Computed values

Crystal & Symmetry & Theory & Result \\
\hline
In$_{6}$GaAsP$_{2}$Sb$_{4}$ & Cm, monoclinic & DFT (PBEsol) & unit cell volume (Z = 2) 836.2 Å³; volume per atom 29.87 Å³ \\
Ru$_{3}$Al$_{5}$ & P2/m, monoclinic & hybrid DFT (HSE06) & unit cell volume 121.7 Å³; number of formula units Z 1 \\
Ti$_{3}$As & P4$_{2}$/n, tetragonal & DFT (r2SCAN) & volume of the unit cell (Z = 8) 524.8 Å³ \\
Rb$_{3}$Li$_{2}$I$_{5}$ & Immm, orthorhombic & PET-OMat-S (machine-learned potential) & cell volume V (20 atoms) 801.3 Å³ \\
CsLi(NH$_{2}$)$_{2}$ & P6$_{2}$22, hexagonal & r²SCAN+rVV10 & unit-cell volume (24 atoms) 277.2 Å³; volume per atom 11.55 Å³ \\
InNbO$_{4}$ & P2$_{1}$2$_{1}$2, orthorhombic & hybrid DFT (HSE06) & volume of the unit cell 145.0 Å³; number of formula units Z 2 \\
Sc3CuZn2N & Fd-3m & DFT (r2SCAN) & volume of the unit cell 1687 Å³; number of formula units Z 16; volume per atom 15.06 Å³ \\
Ga$_{2}$S$_{3}$ & R-3c, rhombohedral & DFT (r2SCAN) & volume of the conventional unit cell (hexagonal axes) 545.5 Å³; number of formula units Z 6 \\
KMgSb & P4/nmm, tetragonal & DFT (PBEsol) & unit cell volume (Z = 2) 187.8 Å³ \\
SrZnO$_{2}$ & Pnma, orthorhombic & r²SCAN+rVV10 & conventional cell volume 217.4 Å³; number of formula units Z 4 \\
AcPdScSe3 & P21/m & DFT (r2SCAN) & volume of the conventional unit cell (12 atoms) 284.0 Å³ \\
Ra3Y4O9 & R32 & DFT (r2SCAN) & unit cell volume (hexagonal axes, Z = 3) 841.0 Å³; volume per atom 17.52 Å³ \\
VW$_{8}$ & I4/mmm, tetragonal & DFT (PBEsol) & unit cell volume (18 atoms) 277.1 Å³ \\
Pd$_{3}$PtPb$_{4}$ & Pm, monoclinic & HSE12s+SOC & volume of the unit cell 168.1 Å³; number of formula units Z 1; volume per atom 21.01 Å³ \\
Cu$_{2}$OSe & I-42d, tetragonal & DFT (r2SCAN) & unit cell volume (16 atoms) 239.7 Å³ \\
K$_{2}$CaPbI$_{6}$ & Fm-3m, cubic & MACE-MPA-0 (machine-learned potential) & volume of the conventional unit cell 2001 Å³; number of formula units Z 4 \\